DFT results

r2SCAN+rVV10 run on amorphous SnZnGaOx (Sn:Zn:Ga = 38:36:26) (remark: a learned potential made the glass) finished: Cahill-Pohl minimum thermal conductivity at 300 K = 0.99 W/(m K), Cahill-Pohl minimum thermal conductivity at high temperature = 1.1 W/(m K), longitudinal speed of sound = 5.29 km/s, transverse speed of sound = 2.68 km/s
r2SCAN+rVV10 run on amorphous Ag–Ge–Se–S (11 at.% Ag, 20 at.% Ge, 47 at.% Se and 22 at.% S) (remark: a learned potential made the glass; its conductivities tend to be high) finished: Cahill-Pohl minimum thermal conductivity at 300 K = 0.31 W/(m K), Cahill-Pohl minimum thermal conductivity at high temperature = 0.32 W/(m K), longitudinal speed of sound = 2.49 km/s, transverse speed of sound = 1.30 km/s
r2SCAN+rVV10 run on amorphous (Hf0.78Zr0.22)O2 (remark: a learned potential made the glass) finished: Cahill-Pohl minimum thermal conductivity at 300 K = 0.95 W/(m K), Cahill-Pohl minimum thermal conductivity at high temperature = 1.1 W/(m K), longitudinal speed of sound = 5.03 km/s, transverse speed of sound = 2.61 km/s
r2SCAN+rVV10 run on amorphous Ge–As–Se (43 at.% Ge, 17 at.% As and 40 at.% Se) (remark: a learned potential made the glass; its conductivities tend to be high) finished: Cahill-Pohl minimum thermal conductivity at 300 K = 0.37 W/(m K), Cahill-Pohl minimum thermal conductivity at high temperature = 0.38 W/(m K), longitudinal speed of sound = 2.89 km/s, transverse speed of sound = 1.61 km/s
r2SCAN+rVV10 run on amorphous HfLuLaOx (Hf:Lu:La = 50:28:22) (remark: a learned potential made the glass) finished: Cahill-Pohl minimum thermal conductivity at 300 K = 0.81 W/(m K), Cahill-Pohl minimum thermal conductivity at high temperature = 0.89 W/(m K), longitudinal speed of sound = 4.54 km/s, transverse speed of sound = 2.33 km/s
r2SCAN+rVV10 run on amorphous Si:H (44 at.% H, mass density 1.948 g cm⁻³) (remark: a learned potential made the glass) finished: Cahill-Pohl minimum thermal conductivity at 300 K = 1.1 W/(m K), Cahill-Pohl minimum thermal conductivity at high temperature = 1.3 W/(m K), longitudinal speed of sound = 6.57 km/s, transverse speed of sound = 3.69 km/s
r2SCAN+rVV10 run on amorphous Zn38Ga37In25 oxide (remark: a learned potential made the glass) finished: Cahill-Pohl minimum thermal conductivity at 300 K = 0.91 W/(m K), Cahill-Pohl minimum thermal conductivity at high temperature = 1.0 W/(m K), longitudinal speed of sound = 4.96 km/s, transverse speed of sound = 2.48 km/s
r2SCAN+rVV10 run on amorphous Hf53Si47 oxide (remark: a learned potential made the glass) finished: Cahill-Pohl minimum thermal conductivity at 300 K = 0.90 W/(m K), Cahill-Pohl minimum thermal conductivity at high temperature = 0.99 W/(m K), longitudinal speed of sound = 4.68 km/s, transverse speed of sound = 2.60 km/s